Simulation summary

We ran r2SCAN+rVV10 on Nb2SiO7 (P21) and found that its cell volume is 248.4 Å³ and its number of atoms in the cell is 20.
When CdAsI (P21/m) is calculated with rVV10, the cell volume (Z = 2) is 208.4 Å³.
We ran HSE06+D3 on alpha-KrF2 (I4/mmm) and found that its unit cell volume (6 atoms) is 119.9 Å³.
When MnCoP (P-62m) is calculated with PBEsol, the unit-cell volume (9 atoms) is 97.65 Å³.
When MgAs4 (P21/c) is calculated with r²SCAN, the volume of the conventional unit cell is 234.5 Å³, the number of atoms in the cell is 10 and the volume per atom is 23.45 Å³.
When Cd4ZnSeTe4 (I-4m2) is calculated with PET-MAD-S 1.6+D3(BJ) (machine-learned potential), the unit-cell volume (20 atoms) is 637.9 Å³ and the volume per atom is 31.89 Å³.
When CrAsO3 (P-31c) is calculated with r2SCAN+U+rVV10, the unit cell volume (20 atoms) is 258.4 Å³ and the volume per atom is 12.92 Å³.
We ran PBEsol on YCdGe (P63/mmc) and found that its cell volume V is 128.5 Å³ and its number of atoms in the cell is 6.
We ran PET-OMat-S (machine-learned potential) on LaPtNiGa (R3m) and found that its cell volume V (hexagonal axes) is 240.0 Å³, its number of formula units Z is 3 and its volume per atom is 20.00 Å³.
When ZnAl2CGe (P3m1) is calculated with PET-OMAD-S (machine-learned potential) (remark: doubtful: it relaxed to a cell whose proportions differ from the given one's by over 8%), the cell volume is 79.91 Å³, the number of formula units Z is 1 and the volume per atom is 15.98 Å³.
When LaAlSb2S6 (R3m) is calculated with PET-OMAD-S+D3(BJ) (machine-learned potential), the cell volume (hexagonal axes, Z = 3) is 660.5 Å³.
When CdAlPS (R3m) is calculated with B3LYP, the unit cell volume (hexagonal axes) is 279.6 Å³ and the number of formula units Z is 3.
When LaSc3As4Te4 (Pm) is calculated with PBEsol, the volume of the unit cell (Z = 1) is 277.5 Å³.
We ran r²SCAN on Tb3Co3Ga (Cmcm) and found that its cell volume is 537.0 Å³ and its number of formula units Z is 4.
We ran HSE06 on Au2InAsSe4 (I-4) and found that its cell volume V is 440.7 Å³ and its number of atoms in the cell is 16.
When CaAg10Zn2 (Fmmm) is calculated with r²SCAN, the unit cell volume is 947.4 Å³ and the number of atoms in the cell is 52.
We ran r2SCAN+rVV10 on K2PdSe2 (Immm) and found that its volume of the conventional unit cell (Z = 2) is 264.5 Å³.
When NiPtGeO6 (Cm) is calculated with rVV10, the volume of the conventional unit cell (Z = 2) is 203.1 Å³.
When LaBiOSe2 (P4/nmm) is calculated with r2SCAN+rVV10, the unit cell volume (10 atoms) is 248.8 Å³ and the volume per atom is 24.88 Å³.
When ordered K0.25Na1.75O (Imm2) is calculated with SevenNet-0+D3(BJ) (machine-learned potential), the unit-cell volume (24 atoms) is 410.1 Å³ and the volume per atom is 17.09 Å³.
We ran PET-OMAD-S (machine-learned potential) on C15b MgCu4Sn and found that its unit cell volume is 337.4 Å³, its number of atoms in the cell is 24 and its volume per atom is 14.06 Å³.
When CsReF6 (R-3) is calculated with r²SCAN, the volume of the unit cell (hexagonal axes) is 446.6 Å³ and the number of formula units Z is 3.
When Bi4SSe3I4 (Pm) is calculated with PET-MAD-S 1.6+D3(BJ) (machine-learned potential), the unit cell volume (12 atoms) is 390.6 Å³.
We ran r2SCAN+rVV10 on HfZrCu (P4/mmm) and found that its unit cell volume (6 atoms) is 112.3 Å³ and its volume per atom is 18.71 Å³.
When titanium orthosilicate (Ima2) is calculated with PBEsol, the cell volume is 537.2 Å³ and the number of formula units Z is 4.
We ran SevenNet-0 (machine-learned potential) on YBCO (YBa2Cu3O7) and found that its unit cell volume is 178.4 Å³ and its number of formula units Z is 1.
When NdRhSi3 (I4mm) is calculated with SevenNet-l3i5 (machine-learned potential), the cell volume (10 atoms) is 177.7 Å³.
We ran PBEsol on ordered Sn0.5Ge0.5 (R-3m) and found that its cell volume (hexagonal axes, 12 atoms) is 342.8 Å³.
When MoVW2 (F-43m) is calculated with HSEsol, the cell volume V is 235.8 Å³, the number of atoms in the cell is 16 and the volume per atom is 14.74 Å³.
We ran HISS on WNi3 (P63/mmc) and found that its unit cell volume is 91.10 Å³ and its number of atoms in the cell is 8.
We ran SevenNet-0 (machine-learned potential) on Ti2RuB2 (P4/mbm) and found that its volume of the unit cell is 111.7 Å³ and its number of formula units Z is 2.
We ran PET-MAD-S 1.6 (machine-learned potential) on HgBe2P2 (P-3m1) and found that its volume of the conventional unit cell (5 atoms) is 78.18 Å³.